hexagonal Ag2LaMg (space group No. 194) by WC => D(E) averaged from about 0.2 eV below to about 0.2 eV above EF 0.857 states/eV per atom
Ca4LaO(BO3)3 (space group Cm), N on O's site, site 4b at 0.32 0.27 0.95 by DD-RSH-CAM => (+/2+) charge transition level above the VBM 0.53 eV, (+/2+) charge transition level below the CBM 7.53 eV, (0/+) charge transition level above the VBM 2.04 eV, (0/+) charge transition level below the CBM 6.01 eV, (-/0) charge transition level above the VBM 4.23 eV, (-/0) charge transition level below the CBM 3.82 eV
trigonal RhSrAsO6 (space group No. 149) by r²SCAN => arsenic electric field gradient (Vzz) 1.89 ×10²¹ V/m², asymmetry parameter of the electric field gradient at As 0.00, size of the As NMR quadrupolar coupling CQ 14.2 MHz, highest-frequency As NQR line 7.12 MHz, oxygen electric field gradient (Vzz) -8.35 ×10²¹ V/m², asymmetry parameter of the electric field gradient at O 0.94
orthorhombic PtNb14Ta (space group No. 65) by r²SCAN => 44 component of the elastic stiffness tensor in Voigt notation 62.6 GPa, 55 component of the elastic stiffness tensor in Voigt notation 36.2 GPa, 66 component of the elastic stiffness tensor in Voigt notation 22.0 GPa
Mg2Y3Al (space group P-3m1), Cd substituting for Mg, 1 in 12 by r²SCAN => energy of substitution -0.57 eV
CuAlS2 (space group P-4m2) by r²SCAN => electron Fröhlich coupling constant 0.371, polaron binding energy for electrons 19 meV, effective mass of the electron polaron 0.28 m_0, hole Fröhlich coupling constant 0.739, h⁺ polaron binding energy 38 meV, polaron-renormalised hole mass 1.2 m_0
Mn5Si2O10 (space group P21/c) by r2SCAN+U => hole effective mass along [010] 5.3 m_0, hole mass parallel to the c-axis 8.9 m_0, effective mass of holes normal to the (100) plane 48 m_0
monoclinic WAs2 (space group No. 12) by r²SCAN => ρ 10.86 g/cm³, E_hull (compound itself excluded from the hull) 17 meV/atom, cohesive energy per atom 4.63 eV/atom, electronic density of states at the Fermi level N(EF) 0.35 per eV per atom
C16H22ORu (space group P-1) by r2SCAN+rVV10 => nearest-neighbour H–C distance 1.08 angstrom, nearest-neighbour C–O distance 1.15 angstrom, shortest C–C distance 1.40 angstrom, nearest-neighbour Ru–C distance 1.88 angstrom
wolframite-type TaScO4, point defect Bi_Ta, 1 in 4 by r²SCAN => energy of substitution 8.19 eV
orthorhombic Ga3Rh4La2 (space group No. 64) by r²SCAN => unscreened plasma energy of the conduction electrons 2.67 eV, lowest principal unscreened plasma frequency 2.36 eV, lowest plasmon energy 13.94 eV, solar absorptance at zero transmittance 44 %, daylight transmittance of a 10 nm film 22 %, hyperbolic window width 0.00 eV
triclinic Sr2Sn(Se4)(OH)6·6H2O (space group No. 2) by r2SCAN+rVV10 => E above hull 0.0 meV/atom, cohesive energy per atom 3.83 eV/atom, ρ 3.33 g/cm³, formation energy per atom including spin-orbit coupling -1.281 eV/atom